Q: What does DFT-r2SCAN give for GdCuSb2 (space group P4/nmm)?
A: The ρλ along the worst axis is 64.9 ×10⁻¹⁶ Ω m².

Q: What does DFT-r2SCAN give for the lanthanum osmium boride LaOs2B2 (space group Fddd, orthorhombic)?
A: The reflectance (λ = 450 nm) is 43 %, the reflectance (λ = 550 nm) is 52 %, the reflectance (λ = 633 nm) is 51 % and the reflectance (λ = 650 nm) is 50 %.